{"compound": "fluorite-type cobalt disilicide", "space_group": "Fm-3m, No. 225", "method": "GFN1-xTB (tight binding)", "unit cell volume [Å³]": 164.1, "number of atoms in the cell": 12, "volume per atom [Å³]": 13.68}
{"compound": "NiFe4", "space_group": "Fmmm, No. 69", "method": "r²SCAN+rVV10", "unit cell volume [Å³]": 228.0, "number of formula units Z": 4}
{"compound": "In3Rh4Sc", "space_group": "I4/mmm, No. 139", "method": "r²SCAN+rVV10", "unit cell volume (16 atoms) [Å³]": 259.4}
{"compound": "elemental tin", "space_group": "P63/mmc, No. 194", "method": "PBE", "unit cell volume [Å³]": 294.8, "number of atoms in the cell": 8}
{"compound": "V2Ti2BeMgO8", "space_group": "C2221, No. 20", "method": "r²SCAN+U", "unit cell volume [Å³]": 555.0, "number of formula units Z": 4, "volume per atom [Å³]": 9.910}
{"compound": "NiPd5", "space_group": "R32, No. 155", "method": "MACE-MPA-0 (machine-learned potential)", "cell volume V (hexagonal axes) [Å³]": 267.4, "number of atoms in the cell": 18}
{"compound": "Ag2In", "space_group": "P63/mmc", "method": "r2SCAN", "cell volume V (Z = 2) [Å³]": 114.6}
{"compound": "WNa2S4", "space_group": "I-42m, No. 121", "method": "r²SCAN+rVV10", "unit cell volume [Å³]": 352.9, "number of formula units Z": 2}
{"compound": "Cr3Co6In2Ga", "space_group": "Immm", "method": "r2SCAN", "unit cell volume [Å³]": 300.5, "number of formula units Z": 2, "volume per atom [Å³]": 12.52}
{"compound": "Cu2In4BiSbTe4", "space_group": "C222", "method": "mBEEF", "unit-cell volume (Z = 2) [Å³]": 776.6, "volume per atom [Å³]": 32.36}
{"compound": "caesium uranate", "space_group": "I4/mmm, No. 139", "method": "LDA+SOC", "unit cell volume (14 atoms) [Å³]": 269.8}
{"compound": "Al5Co6Fe", "space_group": "Cmmm, No. 65", "method": "r2SCAN", "cell volume V (24 atoms) [Å³]": 273.8, "volume per atom [Å³]": 11.41}
{"compound": "Nb3HfC2P2", "space_group": "P3m1, No. 156", "method": "r2SCAN", "cell volume V [Å³]": 111.7, "number of formula units Z": 1}
{"compound": "AlRu3Hf2", "space_group": "P4/mmm, No. 123", "method": "r2SCAN", "conventional cell volume (6 atoms) [Å³]": 94.14, "volume per atom [Å³]": 15.69}
{"compound": "AlIrU", "space_group": "P-62m, No. 189", "method": "PBEsol", "cell volume V [Å³]": 163.2, "number of atoms in the cell": 9}
{"compound": "Hf4NiPd7Al4", "space_group": "P-43m", "method": "r²SCAN+rVV10", "cell volume (16 atoms) [Å³]": 253.3}
{"compound": "ScTaPb2Ge2", "space_group": "C2", "method": "CHGNet 0.3.0 (machine-learned potential)", "unit cell volume (Z = 2) [Å³]": 262.3}
{"compound": "NbHf", "space_group": "Fd-3m, No. 227", "method": "HSE12s", "unit cell volume [Å³]": 322.1, "number of atoms in the cell": 16}
{"compound": "TaRb3O4", "space_group": "Pnma, No. 62", "method": "r²SCAN+rVV10", "volume of the unit cell [Å³]": 692.8, "number of atoms in the cell": 32}
{"compound": "AlZn3Sr", "space_group": "I4mm, No. 107", "method": "optB88-vdW", "cell volume V (10 atoms) [Å³]": 206.0}
{"compound": "Ti2ZrHf3N6", "space_group": "P-6m2, No. 187", "method": "MS-PBEl", "unit cell volume (12 atoms) [Å³]": 132.2, "volume per atom [Å³]": 11.02}
{"compound": "KU2Se6", "space_group": "Pnma", "method": "r²SCAN+rVV10", "unit cell volume (36 atoms) [Å³]": 1043}
{"compound": "wurtzite InP", "space_group": "P63mc", "method": "LDA", "unit cell volume [Å³]": 99.12, "number of atoms in the cell": 4, "volume per atom [Å³]": 24.78}
{"compound": "AlLa4Mg", "space_group": "P4/mmm, No. 123", "method": "PET-MAD-S 1.6 (machine-learned potential)", "remark": "doubtful: it relaxed to a cell whose proportions differ from the given one's by over 8%", "cell volume (Z = 1) [Å³]": 186.5}